* RbCdZrF7 (Cmcm): r2SCAN volume 16 Å³/atom
* Mg4SnSe2Te3 (R3m): r2SCAN calculated smallest direct gap 1.520 eV
* WGaAl4 (P6322): r2SCAN permittivity at 633 nm (ε1) 22, permittivity at 633 nm (ε2) 28
* Tl3TmSb2Se6 (C2/m): r²SCAN+rVV10 hole mass (at 14° from c) 0.76 m_e, hole mass (across that direction) 1.1 m_e